Calculated properties

[r²SCAN+rVV10] orthorhombic BaSiO3(001)/rhombohedral KYS2(10-14) interface: work of separation (WoS) = 0.59 J/m^2, shortest interatomic distance across the interface = 2.19 Å, interfacial dipole energy = -1.15 eV
[r²SCAN+rVV10] F-43m BN(110) on I-42d CuBSe2(101): work of separation (WoS) = 0.47 J/m^2, shortest interatomic distance across the interface = 2.00 Å, interfacial dipole energy = -0.13 eV
[r²SCAN+rVV10] cubic SrO(100)/tetragonal SnO(001) interface: work of separation (WoS) = 0.342 J/m^2, shortest interatomic distance across the interface = 3.63 Å, interfacial dipole energy = -0.0943 eV
[r²SCAN+rVV10] B-terminated CuAl2-structured W2B(001)/CuPd(110) interface: interfacial cleavage energy = 3.76 J/m^2, adhesion energy W_ad (capped at twice the metal's surface energy) = 3.76 J/m^2, contact angle θ = 22 degrees, interfacial separation = 1.59 Å
[r²SCAN+rVV10] cubic ScPt3(100)/tetragonal BiOI(001) interface (remark: this method failed a lab check: work of separation): work of separation (WoS) = 0.89 J/m^2
[r²SCAN+rVV10] hexagonal NbSe2(0001)/SiO2(001) (P4_12_12) interface (remark: this method failed a lab check: work of separation): work of separation (WoS) = 0.68 J/m^2
[r²SCAN+rVV10] rock-salt LiF(100)/trigonal MgAl2C2(0001) interface: work of separation (WoS) = 0.507 J/m^2, shortest interatomic distance across the interface = 2.07 Å, interfacial dipole energy = -1.66 eV
[r²SCAN+rVV10] α-Al(110)/cubic YMg(110) interface, coincidence cell 2: work of separation (WoS) = 2.16 J/m^2, shortest interatomic distance across the interface = 2.77 Å, interfacial contact potential = 0.483 eV
[r²SCAN+rVV10] cubic YZn(110)/β′-NbRu(101) interface: work of separation (WoS) = 3.28 J/m^2, shortest interatomic distance across the interface = 2.73 Å, interfacial contact potential = -0.83 eV
[r²SCAN+rVV10] B-terminated aluminium diboride-structured ScB2(11−21)/NiAl(110) interface: interfacial cleavage energy = 3.47 J/m^2, adhesion energy W_ad (capped at twice the metal's surface energy) = 3.47 J/m^2, contact angle θ = 43 degrees, interfacial separation = 1.54 Å
[r²SCAN+rVV10] P-421m BaS3(100) on I41/amd ZrSiO4(100): work of separation (WoS) = 0.49 J/m^2, shortest interatomic distance across the interface = 2.40 Å, interfacial dipole energy = -0.18 eV
[r²SCAN+rVV10] cubic ScSe(100)/perovskite NdScO3(001) interface (remark: this method failed a lab check: work of separation): work of separation (WoS) = 1.33 J/m^2
[r²SCAN+rVV10] orthorhombic Sr2Si(100)/orthorhombic GdAlO3(110) interface: work of separation (WoS) = 1.62 J/m^2, shortest interatomic distance across the interface = 2.33 Å, interfacial dipole energy = -1.19 eV
[r²SCAN+rVV10] face-centered cubic Ag(100)/CsCl-type NdZn(100) interface: work of separation (WoS) = 2.21 J/m^2, shortest interatomic distance across the interface = 2.51 Å, interfacial contact potential = 0.149 eV
[r²SCAN+rVV10] P-3m1 PtSe2(0001) on R-3m Bi2Te3(0001) (remark: this method failed a lab check: work of separation): work of separation (WoS) = 0.27 J/m^2
[r²SCAN+rVV10] tetragonal NiF2(100)/SnSe(010) (Cmcm) interface: work of separation (WoS) = 0.36 J/m^2, shortest interatomic distance across the interface = 3.00 Å, interfacial dipole energy = 0.83 eV
[r²SCAN+rVV10] rutile RuO2(101)/trigonal Pr2O2Se(0001) interface (remark: this method failed a lab check: work of separation): work of separation (WoS) = 1.73 J/m^2
[r²SCAN+rVV10] orthorhombic CaZrO3(001)/cubic ZnGa2O4(110) interface: work of separation (WoS) = 2.51 J/m^2, shortest interatomic distance across the interface = 1.86 Å, interfacial dipole energy = -1.59 eV
[r²SCAN+rVV10] δ-Ni2Si(001)/hexagonal Ru(0001) interface, coincidence cell 2: work of separation (WoS) = 4.52 J/m^2, shortest interatomic distance across the interface = 2.34 Å, interfacial contact potential = -0.0355 eV
[r²SCAN+rVV10] orthorhombic Ag3PSe4(010)/cubic GaAs(111)B interface: work of separation (WoS) = 0.654 J/m^2, shortest interatomic distance across the interface = 2.38 Å, interfacial dipole energy = 0.604 eV
[r²SCAN+rVV10] orthorhombic TaNi3(010)/cubic MnO(100) interface (remark: this method failed a lab check: work of separation): work of separation (WoS) = 2.97 J/m^2
[r²SCAN+rVV10] Ca(111) on TiN(001) (rock salt structure): interfacial cleavage energy = 1.14 J/m^2, adhesion energy W_ad (capped at twice the metal's surface energy) = 1.12 J/m^2, contact angle θ = 0 degrees, interfacial separation = 2.46 Å
[r²SCAN+rVV10] bcc Na(110)/tetragonal TiSb2(110) interface, coincidence cell 2: work of separation (WoS) = 1.13 J/m^2, shortest interatomic distance across the interface = 2.99 Å, interfacial contact potential = -1.84 eV
[r²SCAN+rVV10] orthorhombic Ru2Si(001)/monoclinic Ga2Se3(010) interface (remark: this method failed a lab check: work of separation): work of separation (WoS) = 1.86 J/m^2